Task: estimate the r2SCAN+U+rVV10 result for O9 Re2 V1 (space group Cmc2$_{1}$).
Answer: shortest V–O bond length 1.57 Å and shortest Re–O bond length 1.70 Å

Q: What does DFT (r2SCAN) give for Ca1 O6 Te1 Ti1 (space group P312) (600 K)?
A: The cubic anharmonic force as a percentage of the harmonic force at classical thermal displacements is 20, the percent 4-phonon contribution to τ⁻¹ of heat-carrying phonons is 8 and the 100 × κ$_{C}$/(κ$_{P}$ + κ$_{C}$) is 12.

Task: estimate the DFT (r2SCAN) result for B1 S2 Tl1 (space group R$\bar{3}$m) (600 K).
Answer: median free path ℓ of the phonons that carry heat 1.4 nm, median group velocity of heat-carrying phonons 1.5 km s⁻¹ and median τ$_{ph}$ (heat carriers) 1.0 ps

Q: What does DFT (r2SCAN) give for the (110) surface of LiLuSiO4 (space group Pnma)?
A: The surface energy γ is 1.12 J m-2.

Task: estimate the DFT (r2SCAN) result for Ga1 In1 Zn2 (space group Cmcm) (remark: elastically unstable).
Answer: stiffness coefficient c$_{44}$ 14.2 GPa, stiffness coefficient c$_{55}$ 15.8 GPa and stiffness coefficient c$_{66}$ -3.0 GPa

Q: What does DFT (PBEsol) give for β-Ti3Au (space group Pm-3n)?
A: The formation energy from the elements is -0.41 eV per atom.

Task: estimate the DFT (r2SCAN) result for tritin tetraoxide (Sn$_{3}$O$_{4}$) (space group Pbam).
Answer: vibrational Helmholtz free energy at 50 K 54 meV atom⁻¹, vibrational Helmholtz free energy at 100 K 51 meV atom⁻¹, vibrational Helmholtz free energy at 200 K 38 meV atom⁻¹, vibrational Helmholtz free energy at 298 K 17 meV atom⁻¹, vibrational Helmholtz free energy at 600 K -88 meV atom⁻¹ and vibrational Helmholtz free energy at 1000 K -282 meV atom⁻¹

Q: What does dielectric-dependent PBE0 give for the a-Mg$_{0.6}$B$_{0.4}$O$_{1.2}$/Si heterojunction (remark: a learned potential made the glass; this method failed its lab check)?
A: The calculated electronic band gap of the insulating layer is 7.500 eV.

Q: What does hybrid DFT (HSE06) give for Ca1 Dy2 Te4 (space group P2/m) (remark: 4f levels left out)?
A: The calculated lowest direct bandgap is 1.23 eV and the calculated electronic band gap E$_{g}$ with SOC included is 0.93 eV.

Q: What does r2SCAN+rVV10 give for Rb3OsCl8 (space group P63mc)?
A: The distance to the convex hull is 41 meV atom⁻¹, the cohesive energy of the solid is 3.30 eV per atom, the density is 3.52 g/cm³ and the formation energy with SOC is -1.504 eV per atom.

Task: estimate the DFT (r2SCAN) result for Ru2HfSn (space group P4/mmm).
Answer: per-atom electron population of the occupied Sn(5p) states 2.6 and mean energy of the filled tin 5p states measured from the Fermi level -4.54 eV

Task: estimate the DFT (r2SCAN) result for Ni2Ga2Ge (space group P-3m1).
Answer: net magnetic moment μ 0.00 μ_B/atom

Q: What does BEEF-vdW give for interstitial F in Cu7Ag (space group Pmmm) (remark: sensitive to the k-mesh)?
A: The binding energy for single-F insertion is 1.06 eV.

Task: estimate the DFT (r2SCAN) result for In1 Pd6 Sr2 (space group C2/m).
Answer: bare Drude plasma energy 3.33 eV, lowest unscreened intraband plasma energy over electric-field directions 3.08 eV, quasi-static Q$_{LSPR}$ (−ε$_{1}$/ε$_{2}$) at 633 nm 0.17, opaque-surface solar absorptance α$_{sol}$ 43 %, light transmittance τ$_{v}$ of a 10 nm layer 29 % and width of the energy range where the principal components of Re ε differ in sign 0.00 eV

Q: What does r2SCAN+rVV10 with HSE06 band edges give for ScN(100) (Fm$\bar{3}$m) on top of C(100) (Fd$\bar{3}$m)?
A: The VBM of ScN relative to C is 0.385 eV and the CBM of ScN relative to C is -4.00 eV.

Q: What does MACE-MPA-0 (machine-learned potential) give for Hg1 Pb2 S5 Sn2 (space group R3m) (remark: without LO-TO splitting)?
A: The highest optical phonon frequency at Γ is 237 1/cm.

Task: estimate the DFT (r2SCAN) result for In1 N1 Ti3 (space group Pm$\bar{3}$m).
Answer: square root of the per-axis mean-square displacement (MSD) of Ti at 0 K 0.044 Å, square root of the per-axis mean-square displacement (MSD) of In at 0 K 0.035 Å and square root of the per-axis mean-square displacement (MSD) of N at 0 K 0.054 Å

Q: What does DFT (r2SCAN) give for Sr3ScRhO6 (space group R-3c)?
A: The wavenumber of the most intense infrared band is 557 1/cm, the highest infrared intensity among the vibrational modes is 1609 km/mol, the total infrared intensity is 7106 km/mol and the ω$_{LO}$,max is 639 1/cm.

Q: What does DFT (r2SCAN) give for Al3 Rh2 Ti1 (space group P4/mmm) (+1.5% biaxial strain parallel to (001))?
A: The volume is 14.4 Å3/atom.

Task: estimate the HSE06 + spin-orbit coupling result for holes in IrSb3 (space group Im-3).
Answer: Seebeck coefficient S at T = 600 K and doping concentration 1e+18 cm⁻³ 293 μV/K, Seebeck coefficient S at T = 600 K and doping concentration 1e+19 cm⁻³ 130 μV/K and Seebeck coefficient S at T = 600 K and doping concentration 1e+20 cm⁻³ 47 μV/K

Q: What does r2SCAN+U give for La3 O8 Se2 Ti3 (space group P2$_{1}$/m)?
A: The volume is 16.0 Å3/atom.

Task: estimate the r2SCAN+rVV10 result for GaSb(110) (F$\bar{4}$3m) covered by Cu$_{2}$MgSiS$_{4}$(010) (Pmn2$_{1}$).
Answer: W$_{sep}$ 0.561 J m-2, shortest interatomic distance across the interface 2.56 Å and dipole-induced potential shift at the interface 0.132 eV

Q: What does DFT (r2SCAN) give for diffusion of interstitial Br in trisilicon tetranitride (Si$_{3}$N$_{4}$) (space group P6$_{3}$/m) (β-phase, singly negative)?
A: The migration energy along [0 0 1] is 0.03 eV.

Task: estimate the hybrid DFT (HSE06) result for As1 I6 K1 Mg1 (space group P312).
Answer: calculated energy gap 3.13 eV